{"compound": "YRb3H6", "space_group": "P2_1/c, No. 14", "method": "PBE", "total spin moment [μB/formula unit]": 0.00}
{"compound": "Mn4Se3S", "space_group": "P-43m", "method": "r2SCAN+rVV10", "total magnetic moment [μB/formula unit]": 0.00}